Computed values

DD-RSH-CAM with spin-orbit coupling run on GaSiAs [Imm2] finished: calculated energy band gap = 1.39 eV
RPBE run on PdAgAu [Imm2], (110) surface finished: ΔE_OH* (RPBE) = 1.15 eV
r2SCAN+U run on VIn2O5 [Pna2_1] finished: O 2p electron count per atom (filled states) = 4.9, occupied O 2p band centre relative to the VBM = -4.02 eV
SevenNet-l3i5 (machine-learned potential) run on Ni5GaP [P4/mmm] finished: cell volume per atom = 11.6 Å³ per atom